## ordered Ga0.2Al0.8Sb (I-4m2, No. 119)
SCAN results
ΔE_f: -0.20 eV per atom

## Y5C (R-3m)
BLYP results
remark: doubtful: it includes the strain energy of another functional's geometry
ΔE_f: -0.21 eV per atom

## PtYGe (Pnma, No. 62)
r2SCAN meta-GGA results
ΔE_f: -1.23 eV per atom

## MnCuO3 (P1, No. 1)
r²SCAN+U results
ΔE_f: -1.34 eV per atom